crystal; symmetry; case; functional; remark; result; measured
warwickite-type MgScO₄B; -; at 600 K; DFT-r2SCAN; -; "lattice contribution to the thermal conductivity parallel to a 3.3 W/m·K; κL along b 4.2 W/m·K; lattice part of the thermal conductivity along c 3.2 W/m·K"; -
LaSr₂SbO₆; #14; at 300 K; DFT-r2SCAN; -; "lattice contribution to the thermal conductivity parallel to a 2.2 W/m·K; κL along b 2.2 W/m·K; lattice part of the thermal conductivity along c 2.2 W/m·K"; -
LaAlO3; Cmcm; at 300 K; DFT-r2SCAN; -; "κ_lat 3.9 W/m·K; lattice thermal conductivity without isotope scattering 3.9 W/m·K; polycrystalline lattice thermal conductivity (100 nm grain size) 2.6 W/m·K; lattice contribution to the thermal diffusivity 1.9 mm²/s; isochoric heat capacity per unit volume 2.07 MJ/(m³ K); anharmonic phonon line width in % of frequency (heat-capacity-weighted average) 2.5"; LaAlO3 (R-3c): thermal conductivity 0.32 W/(cm K) (single crystal, substrate at superconducting YBCO bolometer operating temperature)
molybdic oxide; #161; at 300 K; DFT-r2SCAN; -; "κ_lat 5.5 W/m·K; lattice thermal conductivity without isotope scattering 5.5 W/m·K; polycrystalline lattice thermal conductivity (100 nm grain size) 4.6 W/m·K; lattice contribution to the thermal diffusivity 2.5 mm²/s; isochoric heat capacity per unit volume 2.23 MJ/(m³ K); anharmonic phonon line width in % of frequency (heat-capacity-weighted average) 2.3"; -
Cu₂La₂O₅; #84; at 600 K; DFT-r2SCAN; -; "κ_lat 3.4 W/m·K; lattice thermal conductivity without isotope scattering 3.4 W/m·K; polycrystalline lattice thermal conductivity (100 nm grain size) 2.7 W/m·K; lattice contribution to the thermal diffusivity 1.2 mm²/s; isochoric heat capacity per unit volume 2.91 MJ/(m³ K); anharmonic phonon line width in % of frequency (heat-capacity-weighted average) 4.2"; -
Ca3(BO3)P; P63/mmc; at 300 K; DFT-r2SCAN; -; "lattice contribution to the thermal conductivity parallel to a 3.2 W/m·K; κL along b 3.2 W/m·K; lattice part of the thermal conductivity along c 3.6 W/m·K"; -
LiAsO3; C2/c; at 300 K; DFT-r2SCAN; -; "κ_lat 2.0 W/m·K; lattice thermal conductivity without isotope scattering 2.0 W/m·K; polycrystalline lattice thermal conductivity (100 nm grain size) 1.8 W/m·K; lattice contribution to the thermal diffusivity 0.78 mm²/s; isochoric heat capacity per unit volume 2.56 MJ/(m³ K)"; -
Ba3Ho2Cu2PtO10; C2/m; at 300 K; DFT-r2SCAN; -; "lattice contribution to the thermal conductivity parallel to a 3.7 W/m·K; κL along b 4.2 W/m·K; lattice part of the thermal conductivity along c 3.9 W/m·K"; -
AlGa₃Sb₄; #215; at 600 K; r2SCAN+rVV10; -; "κ_lat 16 W/m·K; lattice thermal conductivity without isotope scattering 16 W/m·K; polycrystalline lattice thermal conductivity (100 nm grain size) 5.6 W/m·K; lattice contribution to the thermal diffusivity 11 mm²/s; isochoric heat capacity per unit volume 1.42 MJ/(m³ K); anharmonic phonon line width in % of frequency (heat-capacity-weighted average) 1.2"; -
distrontium cerium oxide; #55; at 600 K; DFT-r2SCAN; -; "lattice contribution to the thermal conductivity parallel to a 2.8 W/m·K; κL along b 2.7 W/m·K; lattice part of the thermal conductivity along c 3.9 W/m·K"; -
Sn₂MnBa₃O₉; #164; at 600 K; r2SCAN+U; -; "κ_lat 3.5 W/m·K; lattice thermal conductivity without isotope scattering 3.5 W/m·K; polycrystalline lattice thermal conductivity (100 nm grain size) 2.7 W/m·K; lattice contribution to the thermal diffusivity 1.2 mm²/s; isochoric heat capacity per unit volume 2.94 MJ/(m³ K); anharmonic phonon line width in % of frequency (heat-capacity-weighted average) 5.1"; -
Pd₄TiZrHfAs₄; #6; at 600 K; DFT-r2SCAN; "metallic, and in good metals electrons carry most of the heat; the lattice part leaves out scattering by electrons, so may be too high"; "κ_lat 1.5 W/m·K; lattice thermal conductivity without isotope scattering 1.5 W/m·K; polycrystalline lattice thermal conductivity (100 nm grain size) 1.1 W/m·K; lattice contribution to the thermal diffusivity 0.63 mm²/s; isochoric heat capacity per unit volume 2.33 MJ/(m³ K); anharmonic phonon line width in % of frequency (heat-capacity-weighted average) 4.0"; -
SnIn₂MgO₆; #146; at 300 K; DFT-r2SCAN; -; "κ_lat 11 W/m·K; lattice thermal conductivity without isotope scattering 11 W/m·K; polycrystalline lattice thermal conductivity (100 nm grain size) 5.3 W/m·K; lattice contribution to the thermal diffusivity 4.1 mm²/s; isochoric heat capacity per unit volume 2.68 MJ/(m³ K); anharmonic phonon line width in % of frequency (heat-capacity-weighted average) 1.5"; -
AuBa₂As; #225; at 300 K; r2SCAN+rVV10; -; "κ_lat 1.0 W/m·K; lattice thermal conductivity without isotope scattering 1.0 W/m·K; polycrystalline lattice thermal conductivity (100 nm grain size) 0.86 W/m·K; lattice contribution to the thermal diffusivity 0.76 mm²/s; isochoric heat capacity per unit volume 1.32 MJ/(m³ K); anharmonic phonon line width in % of frequency (heat-capacity-weighted average) 3.8"; -
LBO (LBO); -; at 300 K; DFT-r2SCAN; -; "lattice contribution to the thermal conductivity parallel to a 4.9 W/m·K; κL along b 5.2 W/m·K; lattice part of the thermal conductivity along c 6.9 W/m·K"; thermal conductivity 3.5 W/(m K) (single crystal, direction-dependent)
corundum-type rhodium sesquioxide; -; at 600 K; DFT-r2SCAN; -; "lattice contribution to the thermal conductivity parallel to a 27 W/m·K; κL along b 27 W/m·K; lattice part of the thermal conductivity along c 27 W/m·K"; -
moskvinite YNa₂KSi₆O₁₅; -; at 600 K; DFT-r2SCAN; -; "κ_lat 1.2 W/m·K; lattice thermal conductivity without isotope scattering 1.2 W/m·K; polycrystalline lattice thermal conductivity (100 nm grain size) 1.1 W/m·K; lattice contribution to the thermal diffusivity 0.44 mm²/s; isochoric heat capacity per unit volume 2.64 MJ/(m³ K)"; -
B2 TiCo; Pm-3m; at 300 K; DFT-r2SCAN; "metallic, and in good metals electrons carry most of the heat; the lattice part leaves out scattering by electrons, so may be too high"; "κ_lat 58 W/m·K; lattice thermal conductivity without isotope scattering 68 W/m·K; polycrystalline lattice thermal conductivity (100 nm grain size) 37 W/m·K; lattice contribution to the thermal diffusivity 20 mm²/s; isochoric heat capacity per unit volume 2.85 MJ/(m³ K); anharmonic phonon line width in % of frequency (heat-capacity-weighted average) 0.20"; -
TlSc₃B₄O₁₂; #155; at 600 K; DFT-r2SCAN; -; "lattice contribution to the thermal conductivity parallel to a 2.1 W/m·K; κL along b 2.1 W/m·K; lattice part of the thermal conductivity along c 2.2 W/m·K"; -
grossite (CA2); -; at 600 K; DFT-r2SCAN; -; "κ_lat 3.8 W/m·K; lattice thermal conductivity without isotope scattering 3.8 W/m·K; polycrystalline lattice thermal conductivity (100 nm grain size) 3.2 W/m·K; lattice contribution to the thermal diffusivity 1.3 mm²/s; isochoric heat capacity per unit volume 2.97 MJ/(m³ K); anharmonic phonon line width in % of frequency (heat-capacity-weighted average) 4.3"; -
Cd₂HgSe₂S; #36; at 300 K; r2SCAN+rVV10; -; "κ_lat 0.96 W/m·K; lattice thermal conductivity without isotope scattering 0.96 W/m·K; polycrystalline lattice thermal conductivity (100 nm grain size) 0.71 W/m·K; lattice contribution to the thermal diffusivity 0.67 mm²/s; isochoric heat capacity per unit volume 1.44 MJ/(m³ K); anharmonic phonon line width in % of frequency (heat-capacity-weighted average) 3.7"; -
SrCa2As2; P-3m1; at 600 K; r2SCAN+rVV10; -; "lattice contribution to the thermal conductivity parallel to a 1.7 W/m·K; κL along b 1.7 W/m·K; lattice part of the thermal conductivity along c 1.9 W/m·K"; -
CuRb₅O₂Te; #123; at 300 K; r2SCAN+rVV10; -; "lattice contribution to the thermal conductivity parallel to a 1.1 W/m·K; κL along b 1.1 W/m·K; lattice part of the thermal conductivity along c 0.94 W/m·K"; -
La2Pt2O7; Fd-3m; at 600 K; DFT-r2SCAN; -; "κ_lat 5.7 W/m·K; lattice thermal conductivity without isotope scattering 5.7 W/m·K; polycrystalline lattice thermal conductivity (100 nm grain size) 3.7 W/m·K; lattice contribution to the thermal diffusivity 2.0 mm²/s; isochoric heat capacity per unit volume 2.91 MJ/(m³ K); anharmonic phonon line width in % of frequency (heat-capacity-weighted average) 3.4"; -